Calculated properties

Mn₂RhS₆ (space group C2/m) by r2SCAN+rVV10 => energy above the convex hull 78 meV/atom, cohesive energy 4.12 eV per atom, electronic DOS g(EF) 0.40 per eV per atom, Sommerfeld constant without mass enhancement 8.55 mJ/(mol K²), ρ 4.12 g/cm^3
Ca₂Au₉Sn (space group R3̄m) by r²SCAN => energy above the convex hull 101 meV/atom, cohesive energy 3.54 eV per atom, electronic DOS g(EF) 0.28 per eV per atom, Sommerfeld constant without mass enhancement 7.9 mJ/(mol K²), ρ 13.11 g/cm^3, E_form (SOC) -0.360 eV per atom